First-principles data

Crystal  Symmetry  Functional  Result
VGeO4  I-4  r2SCAN  unit cell volume 213.6 Å³; number of atoms in the cell 12; volume per atom 17.80 Å³
Mg₂CuAl intermetallic  Amm2  PBEsol  unit cell volume 138.9 Å³; number of formula units Z 2; volume per atom 17.37 Å³
Ti₄Ru₃Cu₃ intermetallic  P2₁/m  r2SCAN  unit cell volume 1098 Å³; number of formula units Z 8
copper cobalt scandium oxide Cu₂CoScO₅  Pc  r²SCAN+U  unit cell volume 775.4 Å³; number of formula units Z 8
ThMgAsN  R-3m  r2SCAN  unit cell volume (hexagonal axes) 487.4 Å³; number of formula units Z 6
SiSn  P3m1  WC  unit cell volume 214.7 Å³; number of formula units Z 4; volume per atom 26.84 Å³
ordered ZnS₀.₇₅Se₀.₂₅  P3m1  vdW-DF-cx  unit cell volume (8 atoms) 161.8 Å³; volume per atom 20.22 Å³
wurtzite-derived beta-CuGaO₂  -  r2SCAN  unit cell volume (16 atoms) 189.1 Å³; volume per atom 11.82 Å³
In₂PAs  Pmn2₁  GFN1-xTB (tight binding)  unit cell volume 218.1 Å³; number of formula units Z 2
silver bismuth oxide AgBi₃O₆  P2/m  PBEsol  unit cell volume (10 atoms) 150.5 Å³
SnGeBi4S8  C2/m  rVV10  unit cell volume (28 atoms) 724.6 Å³; volume per atom 25.88 Å³
Eu₂SiS₄  P2₁/m  r2SCAN  unit cell volume 331.5 Å³; number of atoms in the cell 14; volume per atom 23.68 Å³
ordered Sn₀.₁₂₅Si₀.₃₇₅Ge₀.₅  Amm2  SevenNet-0 (machine-learned potential)  unit cell volume 374.8 Å³; number of atoms in the cell 16
ordered Sn₀.₅Ge₀.₂Si₀.₃  Imm2  r2SCAN  unit cell volume 554.0 Å³; number of atoms in the cell 20
strontium rhenium oxide Sr₃Re₂O₉  R-3m  r2SCAN  unit cell volume (hexagonal axes) 530.0 Å³; number of formula units Z 3
zirconium vanadium copper germanide ZrVCu₂Ge₄  P4mm  r2SCAN  unit cell volume 121.7 Å³; number of atoms in the cell 8
Nb8Tl  Fmmm  r2SCAN  unit cell volume 666.0 Å³; number of formula units Z 4
BiOF  Pbcm  SevenNet-l3i5+D3(BJ) (machine-learned potential)  unit cell volume 178.7 Å³; number of atoms in the cell 12
Sc2TcAg2  I4/mmm  r2SCAN  unit cell volume (10 atoms) 180.3 Å³
Hf₃Cu intermetallic  P4/mmm  r2SCAN  unit cell volume 77.75 Å³; number of formula units Z 1
titanium oxide TiO  P-62m  PBEsol  unit cell volume 60.74 Å³; number of atoms in the cell 6
Al₂NP  P-4m2  PBEsol+D3  unit cell volume (4 atoms) 58.62 Å³
sodium chromium sulfide Na₂CrS₂  Cmc2₁  PBE  unit cell volume (Z = 4) 432.2 Å³
aluminum hafnium oxide Al₂Hf₂O₇  Fd-3m  r2SCAN  unit cell volume 873.0 Å³; number of formula units Z 8